Simulation summary

When NaAl5Ti2O12(100) surface (No. 55) (O termination above Ti, Al and 2 O, from the bulk band edges) is calculated with hybrid DFT (HSE06), the surface ionization energy is 9.3 eV.
We ran r2SCAN+U on Cr2(SO4)3(0001) surface (No. 148) (CrO3 termination above 3 O, from the bulk band edges) and found that its surface ionization energy is 8.3 eV.
We ran HSE06@PBE on a 2D slab of WSTe (2L, θ = 180°, S atop W) (remark: doubtful) and found that its ionization energy is 3.3 eV.